According to DFT-r2SCAN, Y<sub>8</sub>Ge<sub>3</sub>PS<sub>4</sub> in R-3m has a ΔE<sub>f</sub> of -1.82 eV per atom.
According to DFT-r2SCAN, the (0001) surface of Zr5CuBi3 in P63/mcm has a workfunction of 3.33 eV.
At the r2SCAN + spin-orbit coupling level, BaMg<sub>2</sub>Sn<sub>2</sub> in P4/nmm (remark: The undoped crystal's own electrons and holes change the coefficient by 10 μV/K or more up to 10²¹ per cm³ at 300 K, up to 10²¹ at 600 K and up to 10²¹ at 900 K, and the second set's often at heavier doping and lower temperature too. Those values, of which some even have their sign reversed, hang on the overlap, and on giving electrons and holes the same relaxation time. r2SCAN can close a real gap. HSE06 gives these bands no gap) shows a S<sub>undoped</sub>(300 K) of 3 μV K⁻¹ and a S<sub>undoped</sub>(900 K) of -1 μV K⁻¹.
At the r2SCAN+rVV10 level, AgGaTe2 in R3m shows an average phonon wavenumber of 110 cm-1, a Debye temperature from the mean phonon frequency of 210 K, a max. phononic bandgap width of 49 cm-1, a ZPVE of 20.4 meV atom⁻¹ and a c<sub>V</sub>(298 K) of 0.224 J g⁻¹ K⁻¹. As measured, AgGaTe2 (chalcopyrite, I-42d) has a Debye temperature of 212 K.
At the PBEsol+D3 level, AlIn<sub>2</sub>Se<sub>3</sub> in P1 shows a theoretical band gap of 0.91 eV.
At the r2SCAN + spin-orbit coupling level, C<sub>14</sub>H<sub>14</sub>N<sub>4</sub>S<sub>4</sub> in C2/c shows a r2SCAN band gap with spin-orbit coupling of 3.45 eV.
According to DFT-r2SCAN, VWP4 in Cm has a stiffness matrix element C<sub>44</sub> of 149 GPa, a stiffness matrix element C<sub>55</sub> of 134 GPa, a stiffness matrix element C<sub>66</sub> of 118 GPa, a stiffness matrix element C<sub>15</sub> of -2.3 GPa, a stiffness matrix element C<sub>25</sub> of 6.4 GPa and a stiffness matrix element C<sub>35</sub> of 2.6 GPa.
At the DFT-PBEsol level, 4H-SiC in P6<sub>3</sub>mc (P63mc before relaxation) shows a theoretical band gap of 2.12 eV. Experimentally, SiC (P63mc) has a band gap of 3.26 eV (4H, indirect).